First-principles data

OFR2 run on MgY2Ag (space group Fm-3m) finished: cell volume = 397.9 Å³, number of atoms in the cell = 16, volume per atom = 24.87 Å³
r2SCAN meta-GGA run on Ba3YMg4 (space group P4/mmm, tetragonal) finished: cell volume (Z = 1) = 300.8 Å³
AM05 run on Li2Pb5 (space group P4/mbm) finished: cell volume (14 atoms) = 373.7 Å³
rev-vdW-DF2 run on TmNi2B2C (space group I4/mmm) finished: cell volume (12 atoms) = 126.7 Å³, volume per atom = 10.56 Å³
r2SCAN meta-GGA run on La2Rh4PdAs3 (space group P-4m2) finished: cell volume (Z = 1) = 185.7 Å³
PET-OMat-S (machine-learned potential) run on Ti4CrWN6 (space group C2/m, monoclinic) finished: cell volume = 229.6 Å³, number of formula units Z = 2
MACE-MPA-0 (machine-learned potential) run on otavite (CdCO3) (space group R-3c) finished: cell volume (hexagonal axes) = 359.4 Å³, number of atoms in the cell = 30
MEAM (force field) run on MnNi (space group Pmma) finished: cell volume (Z = 2) = 46.92 Å³